CoNiLi2O4 (Imma) / r²SCAN / unit cell volume (Z = 4): 259.5 Å³
Ac2Mg2Ge2IBr (P2/m) / rev-vdW-DF2 / unit-cell volume: 515.2 Å³ / number of formula units Z: 2
AlIn4N5 (R3m) / GGA-PBEsol / volume of the conventional unit cell (hexagonal axes): 433.8 Å³ / number of formula units Z: 3
Co6TaAl (P4/mmm) / EAM (force field) / cell volume V: 99.23 Å³ / number of formula units Z: 1
Ni3BaO6 (Cmcm) / r2SCAN+U / unit cell volume: 520.8 Å³ / number of formula units Z: 4
Sc6As5Se (C2/m) / r²SCAN / volume of the unit cell: 491.5 Å³ / number of formula units Z: 2 / volume per atom: 20.48 Å³
ScYSi2H2 (Amm2) / r²SCAN / unit cell volume: 165.7 Å³ / number of atoms in the cell: 12 / volume per atom: 13.81 Å³
Ga4N2PAs (Imm2) / LDA / cell volume V (16 atoms): 305.8 Å³
LiF (Fm-3m) / GGA-PBE / conventional cell volume (8 atoms): 67.18 Å³ / volume per atom: 8.397 Å³
ZrSiO4 (P63mc) / PBEsol+U / unit-cell volume: 280.9 Å³ / number of formula units Z: 2
Al2CuMo (P4/mmm) / r²SCAN / unit cell volume (4 atoms): 55.79 Å³
CuAgTlAlS4 (I-4) / PET-OMat-S (machine-learned potential) / unit cell volume (Z = 2): 355.9 Å³
Re2SeTe3 (P3m1) / PBE+D3(BJ) / unit-cell volume: 138.9 Å³ / number of atoms in the cell: 6 / volume per atom: 23.15 Å³
HgSrF4 (I41/amd) / r²SCAN / cell volume (Z = 4): 364.8 Å³ / volume per atom: 15.20 Å³
WTaHf2N2 (P4mm) / r²SCAN / unit cell volume: 86.26 Å³ / number of formula units Z: 1
BaKSb (F-43m) / r²SCAN / cell volume V: 560.9 Å³ / number of formula units Z: 4 / volume per atom: 46.74 Å³